DFT results

When TeO<sub>3</sub> (Pnma) (300 K) is calculated with r2SCAN, the lattice thermal conductivity is 41 W/(m K), the isotopically pure lattice thermal conductivity is 43 W/(m K), the lattice thermal conductivity in 100 nm grains is 22 W/(m K), the lattice thermal diffusivity is 16 mm²/s, the isochoric heat capacity is 2.52 MJ/(m³ K) and the heat capacity weighted anharmonic linewidth percent of frequency is 0.77.
We ran r2SCAN with HSE06 band edges on F substituting for O in K<sub>2</sub>TeO<sub>3</sub> (P-3) (at the defect's most favorable μ limit) and found that its formation energy with Fermi level in mid gap is 0.86 eV.
We ran r2SCAN on Bi substituting for In in InHf<sub>3</sub>N<sub>2</sub> (P6<sub>3</sub>/mmc) (1/6 substitution) and found that its lattice constant a is 3.196 Å, its lattice constant c is 20.36 Å, its mean distance from the doped site to its 12 nearest neighbours is 3.136 Å and its change in volume per atom is 0.220 %.
We ran PET-OMat-S (machine-learned potential) on CoMo<sub>2</sub> (I4/mcm) and found that its lowest optical phonon at the zone centre (negative if imaginary) is 151.7 cm⁻¹.
We ran PET-MAD-S 1.6 (machine-learned potential) on Ga<sub>3</sub>PAs<sub>2</sub> (C222<sub>1</sub>) and found that its energy of formation is -0.46 eV per atom.
We ran r2SCAN on TiMn<sub>2</sub>O<sub>6</sub> (P4<sub>2</sub>/mnm) and found that its net moment is 0.00 μB per atom.
We ran r2SCAN on AlAc<sub>2</sub>KO<sub>5</sub> (I4/mcm) and found that its volume is 16.0 Å³ per atom.
We ran r2SCAN on InZnPdSc (F-43m) and found that its interband ε2 (3 eV) is 11 and its interband ε2 (5 eV) is 10.
When the NaFe(SO<sub>4</sub>)F·2H<sub>2</sub>O (0 0 1) surface (P2<sub>1</sub>/m) (top layer O, then O and 2 H) is calculated with r2SCAN+U, the surface energy is 0.25 J/m².
When EuPbI<sub>4</sub> (C2/m) is calculated with r2SCAN+rVV10, the electrons per atom (filled shells, Pb 6s) is 2.0, the band centre from the valence band top (filled shells, Pb 6s) is -9.01 eV, the electrons per atom (filled shells, Pb 6p) is 1.6, the electrons per atom (filled shells, Eu 5d) is 1.3, the electrons per atom (filled shells, Eu 4f) is 7.0 and the band centre from the valence band top (filled shells, Eu 4f) is -0.10 eV.
When K2NpPuTe4 (P2/m) is calculated with r2SCAN+rVV10 shifted to the HSE06 gap, the calculated onset above band gap is 0.02 eV, the onset of direct absorption at 10 per μm is 1.92 eV, the direct absorption at 589 nm is 11 per μm and the efficiency of an ideal solar cell 0.5 μm thick by direct absorption is 27.9 %.
When PdMgO<sub>3</sub> (P6<sub>3</sub>22) is calculated with r2SCAN+D3(BJ), the calculated smallest direct gap is 1.861 eV.
When MnNiAg<sub>2</sub>O<sub>4</sub> (P2/m) (600 K) is calculated with r2SCAN+U, the lattice thermal conductivity within one 100 nm grain (a) is 6.0 W/(m K), the lattice thermal conductivity within one 100 nm grain (b) is 8.6 W/(m K) and the lattice thermal conductivity within one 100 nm grain (c) is 6.7 W/(m K).
We ran PBEsol on Lu3Co2Zn (P4/mmm) (on the lattice of Y3Co2Zn) and found that its net moment is 0.11 μB per atom.
When Pt<sub>2</sub>Rh<sub>3</sub>Fe<sub>3</sub> (Pmmm) is calculated with r2SCAN, the states at the Fermi level is 0.65 per eV per atom.
When Au<sub>2</sub>Ca<sub>3</sub>Sb (P-3m1) is calculated with r2SCAN (remark: metallic, and in good metals electrons carry most of the heat), the bulk over shear modulus is 2.10, the longitudinal sound speed is 3.28 km/s, the transverse sound speed is 1.77 km/s, the mean sound speed is 1.97 km/s, the Debye temperature is 199 K and the minimum lattice thermal conductivity is 0.44 W/(m K).
We ran r2SCAN with spin–orbit coupling on conduction electrons in Ga<sub>2</sub>ZnSe<sub>2</sub>S<sub>2</sub> (C2) and found that its highest power factor over relaxation time (with a coefficient of at least 100 microvolt per K, 300 K) is 1.8 ×10¹⁰ W/(m K² s), its highest power factor over relaxation time (with a coefficient of at least 100 microvolt per K, 600 K) is 5.1 ×10¹⁰ W/(m K² s) and its highest power factor over relaxation time (with a coefficient of at least 100 microvolt per K, 900 K) is 20 ×10¹⁰ W/(m K² s).
We ran r2SCAN+U on CrSn(PO4)2 (P21/m) and found that its nearest neighbours (P–O) is 1.50 Å, its nearest neighbours (Cr–O) is 1.98 Å and its nearest neighbours (Sn–O) is 2.00 Å.
We ran r2SCAN on CrCa<sub>2</sub>N<sub>3</sub> (P-1) and found that its bulk over shear modulus is 2.01, its longitudinal sound speed is 7.16 km/s, its transverse sound speed is 3.91 km/s, its mean sound speed is 4.36 km/s, its Debye temperature is 545 K and its minimum lattice thermal conductivity is 1.5 W/(m K).
When Sc2Pd3Zn4 (C2/m) is calculated with r2SCAN, the colour CIELAB (L*) is 78, the colour CIELAB (a*) is 0.00, the colour CIELAB (b*) is 4 and the colour CIELAB (C*) is 4.
When AlMgAgTe<sub>3</sub> (Cm) is calculated with r2SCAN+rVV10, the lattice thermal conductivity in its best direction at 300 K by the Boltzmann equation in r2SCAN is 2.80 W/(m K).
When tetragonal Ge4 Ir3 Mn1 Y2 (P4̄m2, tetragonal) is calculated with r2SCAN, the electrons per atom (filled shells, Ge 4s) is 1.4, the band centre from the Fermi level (filled shells, Ge 4s) is -9.56 eV, the electrons per atom (filled shells, Ge 4p) is 2.9 and the band centre from the Fermi level (filled shells, Ge 4p) is -3.92 eV.
When AlZn<sub>3</sub>Y (I4mm) is calculated with r2SCAN, the resistivity times mean free path along worst axis is 13.2 ×10⁻¹⁶ Ω m².
We ran r2SCAN+rVV10 with HSE06 band edges on F substituting for Cl in PtBaCl<sub>6</sub> (C2/c) (8f (0.2, 0.49, 0.5), at equilibrium with the competing phases the host would decompose into) (remark: further charges may be stable) and found that its formation energy with Fermi level at valence band top (charge 0) is 0.67 eV.